PtSnS in Pca21 by r2SCAN meta-GGA -> vibrational frequency with the highest IR intensity 175 cm^-1, IR intensity of the most intense mode 128 km/mol, total integrated IR intensity 686 km/mol, largest ωLO among the polar modes 330 cm^-1